First-principles data

monoclinic Ga₃AlN₄ (space group No. 8), N monovacancy, 2a position with (x, y, z) = (0.44, 0, 0.77) by r²SCAN with HSE06 band edges => (0/-1) acceptor level above the valence band 3.40 eV, (0/-1) acceptor level below the conduction band 0.32 eV
rhombohedral Al₂(CN₂)₃ (space group No. 167), N monovacancy by DD-RSH-CAM (remark: further charges may be stable) => (+1/0) donor level above the valence band 4.94 eV, (+1/0) donor level below the conduction band 0.62 eV
monoclinic MgPSeS₂ (space group No. 12), Cl substituting for S by HSE => (+1/0) donor level above the valence band 1.57 eV, (+1/0) donor level below the conduction band 1.88 eV, (0/-1) acceptor level above the valence band 1.71 eV, (0/-1) acceptor level below the conduction band 1.74 eV
a-Si₃N₄, S substituting for N, site-averaged by r²SCAN (remark: the same calculation in HSE06 failed its lab check in oxides; a learned potential made the glass) => (+2/+1) double donor level above the valence band -0.34 eV, (+1/0) donor level above the valence band 1.85 eV, (0/-1) acceptor level above the valence band 2.34 eV, (+1/-1) transition level above the valence band 2.09 eV
orthorhombic CaLu₂O₄ (space group No. 62), Zr substituting for Lu, Wyck. 4c, x/a = 0.08, y/b = 0.25, z/c = 0.89 by DD-RSH-CAM (remark: further charges may be stable) => (+1/0) donor level above the valence band 6.22 eV, (+1/0) donor level below the conduction band 0.63 eV, (0/-1) acceptor level above the valence band 6.31 eV, (0/-1) acceptor level below the conduction band 0.54 eV
orthorhombic Y₂W₃O₁₂, Y interstitial by r²SCAN with HSE06 band edges (remark: further charges may be stable) => (+3/+2) triple donor level above the valence band 3.47 eV, (+3/+2) triple donor level below the conduction band 2.69 eV
orthorhombic AgAlP₂S₆ (space group No. 43), H in an interstitial position by HSE => (+1/-1) transition level above the valence band 1.72 eV, (+1/-1) transition level below the conduction band 1.44 eV
tetragonal InAlSb₂ (space group No. 122), Mg substituting for In by r²SCAN+rVV10 with HSE06 band edges => (0/-1) acceptor level above the valence band 0.03 eV, (0/-1) acceptor level below the conduction band 1.30 eV
2H-AgCoO2 (space group P63/mmc), interstitial Co by r²SCAN with HSE06 band edges (remark: further charges may be stable) => (+2/+1) double donor level above the valence band 0.59 eV, (+2/+1) double donor level below the conduction band 2.17 eV, (+1/0) donor level above the valence band 1.24 eV, (+1/0) donor level below the conduction band 1.53 eV
monoclinic HfSnSi₂O₇ (space group No. 5), In substituting for Sn by HSE => (+1/-1) transition level above the valence band 2.28 eV, (+1/-1) transition level below the conduction band 1.88 eV
tetragonal SiS2 (space group I-42d), As on Si's site by HSE => (+1/0) donor level above the valence band 2.03 eV, (+1/0) donor level below the conduction band 2.17 eV, (0/-1) acceptor level above the valence band 2.24 eV, (0/-1) acceptor level below the conduction band 1.96 eV
BaMgBiF (space group P4/nmm), Mg vacancy by DD-RSH-CAM (remark: further charges may be stable) => (+2/0) transition level above the valence band 0.31 eV, (+2/0) transition level below the conduction band 1.40 eV, (0/-2) transition level above the valence band 0.51 eV, (0/-2) transition level below the conduction band 1.20 eV
hexagonal YZn₃N₃ (space group No. 194), Al substituting for Zn, 2c site (1/3, 2/3, 0.25) by r²SCAN with HSE06 band edges => (+1/0) donor level above the valence band 1.84 eV, (+1/0) donor level below the conduction band 0.01 eV
tetragonal CuAlSnSe₄ (space group No. 82), Cu-on-Sn antisite defect by HSE (remark: further charges may be stable) => (0/-1) acceptor level above the valence band 0.41 eV, (0/-1) acceptor level below the conduction band 1.18 eV, (-1/-2) double acceptor level above the valence band 0.95 eV, (-1/-2) double acceptor level below the conduction band 0.64 eV
tetragonal Mg₅SeS₄ (space group No. 139), F substituting for S, 4e (0, 0, 0.1) by HSE => (+1/0) donor level above the valence band 3.36 eV, (+1/0) donor level below the conduction band 0.16 eV, (0/-1) acceptor level above the valence band 3.42 eV, (0/-1) acceptor level below the conduction band 0.10 eV
alpha-V₂O₅ (space group No. 59), S substituting for O, 4e (0.25, 0.1, 0.49) by HSE (remark: further charges may be stable) => (+4/0) transition level above the valence band 2.32 eV
rhombohedral La₃YO₆ (space group No. 148), Zr substituting for La by DD-RSH-CAM (remark: further charges may be stable) => (+1/-1) transition level above the valence band 6.09 eV, (+1/-1) transition level below the conduction band 0.61 eV
monoclinic YCuSe₂ (space group No. 12), Se interstitial by r²SCAN with HSE06 band edges (remark: further charges may be stable) => (0/-1) acceptor level above the valence band 1.67 eV, (0/-1) acceptor level below the conduction band 0.30 eV, (-1/-2) double acceptor level above the valence band 1.86 eV, (-1/-2) double acceptor level below the conduction band 0.11 eV
DyNbO4 (space group I41/a), Mg on Dy's site by HSE (remark: 4f levels left out) => (+2/+1) double donor level above the valence band 0.83 eV, (+2/+1) double donor level below the conduction band 4.63 eV, (+1/-1) transition level above the valence band 1.18 eV, (+1/-1) transition level below the conduction band 4.28 eV
theta-Al2O3 (space group C2/m), Si on Al's site next to interstitial H by PBE0 => (+2/0) transition level above the valence band 4.00 eV
MgSeO4 (space group Cmcm), Cr on Mg's site by HSE => (+1/0) donor level above the valence band 3.43 eV, (+1/0) donor level below the conduction band 1.91 eV, (0/-1) acceptor level above the valence band 4.66 eV, (0/-1) acceptor level below the conduction band 0.69 eV, (-1/-4) transition level above the valence band 5.25 eV, (-1/-4) transition level below the conduction band 0.09 eV
In6WO12 (space group R-3), W vacancy by HSE => (-2/-3) triple acceptor level above the valence band 2.91 eV, (-2/-3) triple acceptor level below the conduction band 0.84 eV, (-3/-6) transition level above the valence band 2.95 eV, (-3/-6) transition level below the conduction band 0.81 eV
a-ZrSiO₄, C substituting for Si, site-averaged by HSE (remark: this method failed its lab check; a learned potential made the glass; the carrier often lies away from the defect) => (+1/0) donor level above the valence band 0.91 eV, (+1/0) donor level below the conduction band 4.65 eV, (0/-1) acceptor level above the valence band 5.09 eV, (0/-1) acceptor level below the conduction band 0.47 eV, (-1/-2) double acceptor level above the valence band 3.90 eV, (-1/-2) double acceptor level below the conduction band 1.66 eV
monoclinic Cu₂CdSiSeS₃ (space group No. 8), Pr substituting for Cd by r²SCAN with HSE06 band edges (remark: 4f levels left out) => (+1/0) donor level above the valence band 2.06 eV, (+1/0) donor level below the conduction band 0.03 eV